We ran r2SCAN+rVV10 on Ta2AgTe4 [Pm, monoclinic] and found that its nearest neighbours (Ag–Te) is 2.69 Å and its nearest neighbours (Ta–Te) is 2.76 Å. We ran r2SCAN+rVV10 on CsLiNpSe3 [Cmcm] and found that its nearest neighbours (Li–Se) is 2.52 Å, its nearest neighbours (Np–Se) is 2.84 Å and its nearest neighbours (Cs–Se) is 3.61 Å.